Within DFT-r2SCAN, Al3Cu5 [No. 65] is found to have a V/N of 12.5 Å3/atom. Within WC, LiPd2Pt [No. 123] is found to have a V/N of 14.1 Å3/atom. γ-silver tungstate was studied in r2SCANh, where its V/N equals 14.6 Å3/atom. Within SevenNet-0 (machine-learned potential), Ga2GeO6Si [No. 157] (pressurized to 3 GPa) is found to have a V/N of 12.3 Å3/atom. LaCuPBr [R-3m] was studied in r2SCAN+rVV10, where its V/N equals 24.2 Å3/atom. Within DFT-r2SCAN, AsCHfTi [No. 186] is found to have a V/N of 14.6 Å3/atom. Within PET-OMAD-S (machine-learned potential), Ag2Al [No. 11] is found to have a V/N of 16.2 Å3/atom. Within MACE-MPA-0 (machine-learned potential), ScCoBC [Pmm2] (1 + 1 superlattice) is found to have a V/N of 11.0 Å3/atom.